Computed values

MnNb₁₀Re (I4/mmm) by HSE06 -> unit cell volume 406.5 Å³, number of formula units Z 2
As₂Cu₂Sr (I4/mmm) by r2SCAN -> unit cell volume 191.9 Å³, number of formula units Z 2, volume per atom 19.19 Å³
Ag₄BiCu₄Sb₃ (P-43m) by HSE06 -> unit cell volume 241.6 Å³, number of formula units Z 1
LaI3 (P63/m) by PBEsol -> unit cell volume 303.9 Å³, number of formula units Z 2
Co₄ThZr (R3m) by r2SCAN -> unit cell volume (hexagonal axes) 272.2 Å³, number of atoms in the cell 18, volume per atom 15.12 Å³
InLiSe (C2/m) by MACE-MPA-0 (machine-learned potential) -> unit cell volume (24 atoms) 686.4 Å³, volume per atom 28.60 Å³
CdMgTe2 (P3m1) by PBE -> unit cell volume 140.8 Å³, number of atoms in the cell 4
TiTaMo (Imma) by PBEsol -> unit cell volume 197.5 Å³, number of atoms in the cell 12, volume per atom 16.46 Å³
ReSSe (F-43m) by LAK -> unit cell volume 947.5 Å³, number of formula units Z 16, volume per atom 19.74 Å³
Al₅GaN₆ (P31m) by PBEsol -> unit cell volume 127.3 Å³, number of atoms in the cell 12, volume per atom 10.61 Å³
AsIn₂P (P3m1) by LDA -> unit cell volume 103.5 Å³, number of formula units Z 1
Ge₂Ir₂La (P4/nmm) by r2SCAN -> unit cell volume (Z = 2) 187.0 Å³, volume per atom 18.70 Å³